Computed values

DFT (r2SCAN) gives BaThV2O8 (space group P-3m1, trigonal) a calculated minimum direct energy gap of 4.01 eV and a calculated band gap including spin-orbit coupling of 3.98 eV.